SnPtS2SeTe in Pm | PBE+D3(BJ) | unit-cell volume (Z = 2) 268.3 Å³
Dy2O2BrCl in P4/nmm, #129 | PBE | volume of the unit cell (12 atoms) 243.7 Å³
2H-AuAlO2 in P63/mmc, #194 | PBE | volume of the conventional unit cell 91.76 Å³ | number of atoms in the cell 8
YRu3Si2 in P6/mmm, #191 | MACE-MPA-0 (machine-learned potential) | volume of the conventional unit cell (Z = 1) 97.92 Å³